Computed values

According to r2SCAN meta-GGA, Cu5Ag (P4/mmm, tetragonal) (+1.5% uniaxial strain along [110], other dimensions held) has a lowest optical phonon frequency at Γ (imaginary shown as negative) of 75.86 cm⁻¹.